| formula | functional | remark | interfacial work of separation [J/m²] |
|---|---|---|---|
| hexagonal SrPd₅(101̄0)/rhombohedral Ga₂O₃(101̄1) interface | r²SCAN+rVV10 | this method failed a lab check: work of separation | 1.89 |
| R-3m PtTe(0001) on P63/mmc WS2(0001) | r²SCAN+rVV10 | this method failed a lab check: work of separation | 0.34 |